First-principles data

At the TM level, Mn2 Sc1 Si2 in I4/mmm shows a unit cell volume (10 atoms) of 142.3 Å³.
According to MACE-MPA-0 (machine-learned potential), Nb3 Pt4 Si4 W1 in Pm has a unit-cell volume (Z = 1) of 180.3 Å³.
At the r2SCAN level, Cu1 Ni3 Pd4 in P4mm shows a volume of the conventional unit cell (16 atoms) of 207.2 Å³.
At the r2SCAN level, NaPrMn2O6 in R32 shows a cell volume (hexagonal axes, Z = 3) of 312.9 Å³.
According to r2SCAN, Ag2 Bi2 Pb2 S3 Se3 in Pm has a volume of the unit cell of 316.4 Å³ and a number of formula units Z of 1.
According to r2SCAN+rVV10, Ag1 Se1 Tl1 in F-43m has a unit cell volume (Z = 4) of 303.8 Å³ and a volume per atom of 25.32 Å³.
According to r2SCAN, Y3N in P63/mcm has a cell volume V of 200.2 Å³ and a number of formula units Z of 2.
At the r2SCAN level, C3 Cr2 Ge3 Ti4 in C2/c shows a conventional cell volume (48 atoms) of 607.7 Å³.